Calculated properties

* ErZnGa [P63mc]: r²SCAN convex hull distance ΔE_hull 0.0 meV atom⁻¹, density of states at the Fermi level 0.12 per eV per atom, γ_band 0.84 mJ/(mol K²), ρ 8.68 g/cm^3
* Sc7Pd2Te2 [No. 44]: r²SCAN convex hull distance ΔE_hull 10 meV atom⁻¹, cohesive energy Ec 4.57 eV per atom, density of states at the Fermi level 0.83 per eV per atom, γ_band 21.6 mJ/(mol K²), ρ 5.25 g/cm^3, formation energy with SOC -0.843 eV per atom
* CeRuGeH2 [Cmcm]: r²SCAN convex hull distance ΔE_hull 5 meV atom⁻¹, cohesive energy Ec 4.39 eV per atom, density of states at the Fermi level 0.49 per eV per atom, γ_band 5.75 mJ/(mol K²), ρ 8.15 g/cm^3
* LaPt6B2 [No. 191]: r²SCAN convex hull distance ΔE_hull 0.0 meV atom⁻¹, cohesive energy Ec 6.36 eV per atom, density of states at the Fermi level 0.30 per eV per atom, γ_band 6.39 mJ/(mol K²), ρ 14.54 g/cm^3, formation energy with SOC -0.722 eV per atom
* BaPd2Sb2 [I4/mmm]: r2SCAN+rVV10 convex hull distance ΔE_hull 20 meV atom⁻¹, cohesive energy Ec 4.19 eV per atom, density of states at the Fermi level 0.39 per eV per atom, γ_band 4.65 mJ/(mol K²), ρ 8.09 g/cm^3, formation energy with SOC -0.849 eV per atom
* Ti4NbNi5Sn5 [No. 160]: r²SCAN convex hull distance ΔE_hull 10 meV atom⁻¹, cohesive energy Ec 4.83 eV per atom, density of states at the Fermi level 0.30 per eV per atom, γ_band 10.8 mJ/(mol K²), ρ 7.51 g/cm^3, formation energy with SOC -0.512 eV per atom
* La3AuZn [Cmcm]: r²SCAN convex hull distance ΔE_hull 49 meV atom⁻¹, cohesive energy Ec 3.80 eV per atom, density of states at the Fermi level 0.75 per eV per atom, γ_band 8.85 mJ/(mol K²), ρ 7.73 g/cm^3, formation energy with SOC -0.470 eV per atom
* Ti2CrB6 [No. 191]: r²SCAN convex hull distance ΔE_hull 12 meV atom⁻¹, cohesive energy Ec 6.40 eV per atom, density of states at the Fermi level 0.18 per eV per atom, γ_band 3.78 mJ/(mol K²), ρ 4.73 g/cm^3
* Ca2In3Ga [P3m1]: r²SCAN convex hull distance ΔE_hull 21 meV atom⁻¹, cohesive energy Ec 2.94 eV per atom, density of states at the Fermi level 0.13 per eV per atom, γ_band 1.74 mJ/(mol K²), ρ 5.35 g/cm^3
* Ca5P3 [P63/mcm]: r²SCAN convex hull distance ΔE_hull 0.0 meV atom⁻¹, cohesive energy Ec 3.84 eV per atom, density of states at the Fermi level 0.05 per eV per atom, γ_band 0.96 mJ/(mol K²), ρ 2.46 g/cm^3
* InBi [P63/m]: r2SCAN+rVV10 convex hull distance ΔE_hull 133 meV atom⁻¹, cohesive energy Ec 2.50 eV per atom, density of states at the Fermi level 0.52 per eV per atom, γ_band 2.46 mJ/(mol K²), ρ 8.54 g/cm^3, formation energy with SOC 0.088 eV per atom
* La6Ge2PN [No. 14]: r2SCAN+rVV10 convex hull distance ΔE_hull 42 meV atom⁻¹, cohesive energy Ec 5.29 eV per atom, density of states at the Fermi level 0.47 per eV per atom, γ_band 11.0 mJ/(mol K²), ρ 6.07 g/cm^3